According to r2SCAN, copper gallium tin selenide (CuGaSnSe4) in I-4 has a cell volume V (Z = 2) of 352.1 Å³.
At the r2SCAN level, scheelite-type lutetium orthovanadate in I41/a shows a unit cell volume of 273.3 Å³ and a number of atoms in the cell of 24.